DFT (r2SCAN) gives RaBa$_2$ScS$_4$Cl (space group I4/mcm, #140) a volume of the conventional unit cell (Z = 4) of 1045 Å³. DFT (r2SCAN) gives CdAl$_2$SeTe$_3$ (space group P1, #1) a volume of the conventional unit cell (7 atoms) of 219.3 Å³. MACE-MPA-0 (machine-learned potential) predicts that Sc3SiN (space group P4/mbm) has a volume of the conventional unit cell of 161.4 Å³ and a number of formula units Z of 2. DFT (r2SCAN) gives PbMn7O12 (space group Im-3) a volume of the conventional unit cell (Z = 2) of 408.0 Å³. DFT-PBEsol predicts that Zr9S2 (space group P21/c) has a volume of the conventional unit cell (22 atoms) of 436.3 Å³. DFT (r2SCAN) predicts that Sc2AlO3(BO3) (space group C2/m) has a volume of the conventional unit cell of 436.0 Å³, a number of atoms in the cell of 40 and a volume per atom of 10.90 Å³. DFT (r2SCAN) gives AlTiTaO$_6$ (space group Cm, #8) a volume of the conventional unit cell (18 atoms) of 197.6 Å³. r2SCAN+rVV10 predicts that Ba2P (space group P-3m1) has a volume of the conventional unit cell of 150.4 Å³ and a number of atoms in the cell of 3. r2SCAN+D4 predicts that SbTe$_2$ (space group R$\bar{3}$m, #166) has a volume of the conventional unit cell (hexagonal axes, 9 atoms) of 292.9 Å³ and a volume per atom of 32.55 Å³. TPSS predicts that VN (space group P6$_3$mc, #186) has a volume of the conventional unit cell of 42.90 Å³ and a number of atoms in the cell of 4. DFT (r2SCAN) predicts that GaNbO$_4$ (space group Pnc2, #30) has a volume of the conventional unit cell of 127.7 Å³ and a number of atoms in the cell of 12. r2SCAN+rVV10 predicts that LaNiBi (space group P6$_3$/mmc, #194) has a volume of the conventional unit cell (Z = 2) of 147.8 Å³.